LaSnSb2 (C2221) | r²SCAN+rVV10 | 400–700 nm absorption cross section per volume of a sphere in water in the small-particle limit 13 μm²/μm³ | 700–1350 nm absorption cross section per volume of a sphere in water in the small-particle limit 5.5 μm²/μm³